{"compound": "Sb₅Se₈", "space_group": "F4̄3m", "method": "r2SCAN+rVV10", "density of states at the Fermi energy [per eV per atom]": 0.43}